{"compound": "alpha-Al2O3", "space_group": "R-3c", "system": "Rh on Al's site", "method": "DD-RSH-CAM", "remark": "further charges may be stable", "zero-phonon line energy E_ZPL for capture of a hole by the defect with charge -1 [eV]": 6.41, "relaxation energy E_rel (hole capture, initial charge -1) [eV]": 1.65, "mean energy of the phonons coupled to hole capture by a centre of charge -1 [meV]": 81, "lower bound on the Huang–Rhys factor S for hole capture in charge state -1": 20.4, "classical nonradiative hole-trapping barrier (defect charge -1 before capture) [eV]": 3.43, "emission peak energy for radiative hole capture in charge state -1 [eV]": 4.76}
{"compound": "double perovskite Sr₂ZnMoO₆", "space_group": "I4/m, No. 87", "system": "Mn on the Zn site", "method": "r2SCAN with HSE06 band edges", "ZPL of the conduction-band-to-defect transition (initial charge state +3) [eV]": 2.63, "d_FC (electron capture, initial charge state +3) [eV]": 0.50, "average phonon energy for electron capture in charge state +3 [meV]": 68, "vertical emission energy for radiative electron capture by the +3 state [eV]": 2.13}